| formula | symmetry | case | method | remark | result | experiment |
|---|---|---|---|---|---|---|
| orthorhombic ScZr5Ru6 | Cmmm | - | r²SCAN | - | volume 17 Å³/atom | - |
| NiTiTe2 | Pmna | - | r²SCAN+rVV10 | - | volume 23 Å³/atom | - |
| Pt2Zn3 | Fdd2 | - | r²SCAN | - | absorption of a small sphere in water (400 to 700 nm) 18 μm²/μm³; absorption of a small sphere in water (700 to 1350 nm) 5.8 μm²/μm³ | - |
| Ag5Al7 | Cmmm | - | HSE06 | - | density of states within about 0.4 eV of the Fermi level 0.274 states/eV per atom | - |
| orthorhombic CrAu7Bi | Pmmn | - | r²SCAN | - | energy of formation 0.0 eV/atom | - |
| C14H14N2O | P-1 | - | r²SCAN+rVV10 | - | hole mass (at 10° from [1−10]) 1.4 m_e; hole mass (at 16° from [110]) 3.3 m_e | - |
| monoclinic C12H10CdN2O8 | P2/c | point defect S_O, 4g site at fractional coordinates 0.25, 0.05, 0.2, in equilibrium with the competing phases the host would decompose into | r²SCAN+rVV10 with HSE06 band edges | - | formation energy with Fermi level in mid gap 0.10 eV | - |
| hexagonal Y2HfZrZn12 | P-6m2 | - | r²SCAN | - | density of states within about 0.4 eV of the Fermi level 0.405 states/eV per atom | - |
| monoclinic Cs2IrF7 | C2/c | - | r²SCAN | - | energy of formation -2.3 eV/atom | - |
| a-Hf2Pr2O7 on a GaN substrate | - | - | r²SCAN with hybrid band edges | a learned potential made the glass; 4f levels left out | hole barrier 0.715 eV | - |
| Cs2TeO4 | I-42m | - | HSE06 | - | theoretical smallest direct gap 4.896 eV | - |
| monoclinic La4Cu3MoO12 | P21/m | - | Boltzmann equation in r²SCAN+U | - | share of the lattice thermal conductivity that is tunnelling between modes at 300 K by the Boltzmann equation in r2SCAN+U 27.00 %; mean width of the phonons, as a share of their frequency, at 300 K by the Boltzmann equation in r2SCAN+U 4.00 % | - |
| rhombohedral PdAu2Zn2 | R-3m | - | r²SCAN | metallic, and in good metals electrons carry most of the heat | electronic thermal conductivity by Wiedemann Franz at 300 K 81 W/(m K); bulk over shear modulus 4.33; longitudinal sound speed 3.69 km/s; transverse sound speed 1.55 km/s; mean sound speed 1.75 km/s; Debye temperature 209 K; minimum lattice thermal conductivity 0.61 W/(m K) | - |
| monoclinic Sr2IrIn2 | C2/m | - | r²SCAN | - | states at the Fermi level per eV per atom of its element (Sr 4d) 0.37; states at the Fermi level per eV per atom of its element (Ir 5d) 0.54; states at the Fermi level per eV per atom of its element (In 5s) 0.040; states at the Fermi level per eV per atom of its element (In 5p) 0.60 | - |
| Fr2PaBr6 | Fm-3m | - | r²SCAN+rVV10 | - | net moment 0.1 μB/atom | - |
| tetragonal Mg3Sc4Al | P4/mmm | - | MACE-MPA-0 (machine-learned potential) | without LO-TO splitting | top optical phonon 263 cm-1 | - |
| hexagonal CaNi4Zn | P-6m2 | - | r²SCAN | - | nearest neighbours (Ni–Ni) 2.41 Å; nearest neighbours (Ni–Zn) 2.43 Å; nearest neighbours (Ca–Zn) 2.87 Å | - |
| orthorhombic Ni5PdAl6 | Cmmm | - | r²SCAN | - | elastic constant (C44) 123 GPa; elastic constant (C55) 124 GPa; elastic constant (C66) 39.5 GPa | - |
| monoclinic C8H4MnO4 | P2/c | - | HSE06 | - | electronic permittivity 3.06; refractive index 1.75; birefringence 0.340; reflectance below the gap 0.074; electronic polarisability 16.8 Å³ per formula unit | - |
| tetragonal Ba2Pt4Ga3Sn | P-4m2 | - | r²SCAN | - | states at the Fermi level per eV per atom of its element (Ba 5d) 0.47; states at the Fermi level per eV per atom of its element (Pt 5d) 0.32; states at the Fermi level per eV per atom of its element (Ga 4s) 0.085; states at the Fermi level per eV per atom of its element (Ga 4p) 0.46; states at the Fermi level per eV per atom of its element (Sn 5s) 0.033; states at the Fermi level per eV per atom of its element (Sn 5p) 0.73 | - |
| monoclinic Zn(HSeO3)2·4H2O | C2/c | - | r²SCAN+rVV10 | - | energy above hull 2 meV/atom; cohesive energy 3.63 eV/atom; density 2.76 g/cm³ | Zn(HSeO3)2(H2O)4 (phase not stated): density 2.665 g/cm³ (calculated from cell, X-ray) |
| Y3MgCu8 | R3m | - | r²SCAN | - | field gradient Vzz (Mg) 0.07 ×10²¹ V/m²; field gradient's asymmetry (Mg) 0.00; quadrupole coupling size (Mg) 0.342 MHz; highest NQR line (Mg) 0.103 MHz | - |
| triclinic BaDyFe4O7 | P1 | at a temperature of 300 K | r²SCAN+U | - | lattice thermal conductivity 1.2 W/(m K); isotopically pure lattice thermal conductivity 1.2 W/(m K); lattice thermal conductivity in 100 nm grains 1.1 W/(m K); lattice thermal diffusivity 0.50 mm²/s; isochoric heat capacity 2.47 MJ/(m³ K); heat capacity weighted anharmonic linewidth percent of frequency 5.9 | - |
| BaCaSeTe | R3m | - | PET-MAD-S 1.6 (machine-learned potential) | - | volume 34 Å³/atom | - |